First-principles data

BaCdO₂ [No. 152], partner: Ag(111), face: (0 1 2) by r²SCAN -> work of adhesion to Ag(111) by r2SCAN 0.71 J/m²